Calculated properties

When C9H6O7Sr (space group P-1) is calculated with r2SCAN+rVV10, the avg. Bader charge (Sr) is 1.71 e, the avg. Bader charge (H) is 0.37 e, the avg. Bader charge (C) is 0.56 e and the avg. Bader charge (O) is -1.28 e.
When electrons in Ga2Ge2O7 (space group P21/c) is calculated with HSE06 + spin-orbit coupling, the Seebeck coefficient S at T = 900 K and doping concentration 1e+18 cm⁻³ is -491 uV/K, the Seebeck coefficient S at T = 900 K and doping concentration 1e+19 cm⁻³ is -296 uV/K and the Seebeck coefficient S at T = 900 K and doping concentration 1e+20 cm⁻³ is -123 uV/K.
We ran r2SCAN with HSE06 band edges on the O_S defect in SrS2 (space group I4/mcm) (in the growth that favours it most) (remark: further charges may be stable) and found that its defect formation energy E^f for a mid-gap Fermi level is 2.00 eV.
We ran r²SCAN on Ca2Fe3RuGe4 (space group P1) (remark: the magnetic order is undecided) and found that its magnetization M is 0.0 μ_B/atom.
When NaGdRhH6 (space group F-43m) is calculated with r²SCAN, the magnetization M is 0.0 μ_B/atom.
When LaSc3Al4 (space group Pmma) is calculated with r²SCAN, the CIELAB lightness is 79, the a* is 1, the b* coordinate in CIELAB colour space is -1 and the CIE 1976 a,b chroma is 2.
When CsLaCuF6 (space group Imma) is calculated with r2SCAN+U, the unsigned quadrupole coupling constant (QCC) of La is 43.3 MHz, the highest zero-field quadrupole resonance frequency of the La nuclei is 8.55 MHz, the electric field gradient V_zz at Cu is -22.9 ×10²¹ V/m², the quadrupole asymmetry parameter for copper is 0.06, the unsigned quadrupole coupling constant (QCC) of Cu is 122 MHz and the highest zero-field quadrupole resonance frequency of the Cu nuclei is 61.0 MHz.
We ran r²SCAN on B22Co55Sc5Zr18 amorphous alloy (remark: a learned potential made the glass) and found that its harmonic specific heat at 100 K is 0.220 J g⁻¹ K⁻¹, its harmonic specific heat at 150 K is 0.302 J g⁻¹ K⁻¹, its harmonic specific heat at 200 K is 0.352 J g⁻¹ K⁻¹, its harmonic specific heat at 250 K is 0.383 J g⁻¹ K⁻¹, its harmonic specific heat at 300 K is 0.404 J g⁻¹ K⁻¹ and its harmonic specific heat at 400 K is 0.428 J g⁻¹ K⁻¹.
We ran r2SCAN shifted to the HSE06 gap on Li3Dy2ErSe6 (space group C2/m) (remark: 4f levels left out) and found that its calculated excess of the optical onset over the energy gap is 1.17 eV, its direct absorption onset at α = 10 μm⁻¹ is 3.59 eV, its linear absorption coefficient (direct transitions, 589 nm) is 0.00 per μm and its theoretical maximum power conversion efficiency of a 0.5 μm thick solar cell from direct absorption is 0.7 %.
We ran r2SCAN+U on BiTiWO6 (space group C2) and found that its E above hull is 59 meV atom⁻¹ and its mass density is 7.63 g/cc.
We ran HSE on ScAl2CNO (space group R-3m) (+3% uniaxial strain along [11-20], other dimensions held) and found that its calculated band gap is 1.0 eV.
We ran r²SCAN on Cu2SeS (space group P-4m2) and found that its CIELAB lightness is 89, its a* is -1, its b* coordinate in CIELAB colour space is 62 and its CIE 1976 a,b chroma is 62.
When the Bi_Pb defect in PbTe3 (space group P4/nmm) (1 in 8) is calculated with DFT-LDA, the substitution energy E_sub is 0.4 eV.
When AgCo(SeO3)2 (space group P21/c) is calculated with r2SCAN+U, the magnetization M is 0.2 μ_B/atom.
When La3WO7 (space group Pnma) is calculated with HSE, the calculated smallest direct band-gap energy E_g,dir is 1.66 eV, the calculated band gap with SOC is 1.41 eV, the mass density is 7.20 g/cc and the E_compound − E_competing phases is 37 meV atom⁻¹.
When Ni2Mn3Ti(PO4)6 (space group P1) is calculated with r2SCAN+U, the E above hull is 42 meV atom⁻¹ and the mass density is 3.53 g/cc.